## La2O2(O2) (C2/m)
r²SCAN+SOC results
valence spin splitting: 0.00 meV
valence spin splitting coefficient α: 0.00 eV Å
conduction spin splitting: 0.00 meV
conduction spin splitting coefficient α: 0.00 eV Å

## hexagonal SnTe (tin telluride) (P6<sub>3</sub>mc, No. 186)
HSEsol results
calculated least direct gap: 0.66 eV
calculated band gap with spin-orbit coupling: 0.00 eV
density: 6.44 g/cm³
energy above competing phases: 21 meV/atom
lab value: SnTe (Fm-3m): band gap = 0.3 eV (0 K); SnTe (cubic, Fm-3m): density = 6.5 g/cm³ (298 K); SnTe (rock-salt, Fm-3m): band gap = 0.3 eV (0 K, direct)

## rock-salt ScN, substitutional S impurity at the N site
HSE results
remark: further charges may be stable
transition level above valence band (+1/0): 0.92 eV
transition level below conduction band (+1/0): 0.00 eV

## hexagonal Hf<sub>3</sub>NiRhAuAl<sub>3</sub> (P-6, No. 174)
r²SCAN results
quadrupole coupling size (Al): 3.04 MHz
highest NQR line (Al): 0.872 MHz

## triclinic FeMo<sub>2</sub>Se<sub>4</sub> (iron molybdenum selenide) (P-1, No. 2)
HSE results
calculated least direct gap: 0.98 eV
calculated band gap with spin-orbit coupling: 0.93 eV

## tetragonal Cs<sub>2</sub>HfCl<sub>4</sub>Br<sub>2</sub> (I4/mmm, No. 139)
r²SCAN+rVV10 results
remark: doubtful
mean electron mass: 1.66 electron masses

## orthorhombic Ag<sub>2</sub>GeSe<sub>2</sub>S (Cmc2<sub>1</sub>, No. 36)
r²SCAN and r²SCAN+rVV10 results
highest polar longitudinal frequency: 358 cm-1

## hexagonal BaPdO<sub>3</sub> (barium palladium oxide) (P6<sub>3</sub>/mmc, No. 194)
HSE results
remark: doubtful
hole mass (harmonic mean over directions): 2.083 m_e

## monoclinic Ti(NO<sub>3</sub>)<sub>4</sub> (P2<sub>1</sub>/c, No. 14)
r²SCAN+rVV10 results
distance to the next valence band: 0.00 eV

## monoclinic BaAlF<sub>5</sub> (barium aluminum fluoride) (P2<sub>1</sub>/c, No. 14), F vacancy defect, site 4e at 0.43 0.62 0.45
r²SCAN with HSE06 band edges results
transition level above valence band (+1/0): 7.41 eV
transition level below conduction band (+1/0): 2.26 eV
transition level above valence band (0/-1): 8.24 eV
transition level below conduction band (0/-1): 1.43 eV

## tetragonal Fe<sub>2</sub>MnAl intermetallic (I4mm, No. 107)
r²SCAN results
plasma frequency: 2.34 eV
rms Fermi velocity: 1.91 ×10⁵ m/s
resistivity times mean free path: 18.6 ×10⁻¹⁶ Ω m²
lowest plasma frequency: 1.63 eV
highest plasma frequency: 2.62 eV
resistivity times mean free path along best axis: 14.5 ×10⁻¹⁶ Ω m²

## orthorhombic CaCdSe<sub>2</sub> (calcium cadmium selenide) (Pmn2<sub>1</sub>, No. 31)
r²SCAN+rVV10 results
volume: 31.4 Å³ per atom